Computed values

K2TiP2 (space group Ibam); r2SCAN+rVV10 shifted to the HSE06 gap; theoretical absorption threshold measured from the band-gap energy: 0.14 eV; direct-transition absorption onset at α = 10 × 10⁴ cm⁻¹: 1.32 eV; ideal solar cell efficiency for a 0.5 μm thick absorber with direct absorption only: 28.4 %
Tl2TmYSe4 (space group #10); r2SCAN+rVV10 shifted to the HSE06 gap (remark: 4f levels left out); theoretical absorption threshold measured from the band-gap energy: 1.38 eV; direct-transition absorption onset at α = 10 × 10⁴ cm⁻¹: 3.46 eV; α_direct at λ = 589 nm: 0.0082 per μm; ideal solar cell efficiency for a 0.5 μm thick absorber with direct absorption only: 2.8 %